{"formula": "orthorhombic NaTaO3", "sg": "Pnma", "xc": "DFT-PBEsol", "energy relative to the Fd-3m structure [meV/atom]": -98.60}